Simulation summary

Q: What does r2SCAN give for verneite (Al$_2$Ca$_3$F$_{14}$Na$_2$) (remark: signs depend on the cell's orientation)?
A: The electronic term of the EO tensor element r$_{41}$ is -0.04 pm/V.

Q: What does r2SCAN give for Cu3AsTe4 [I-42m]?
A: The E$_f$ is -0.1 eV per atom.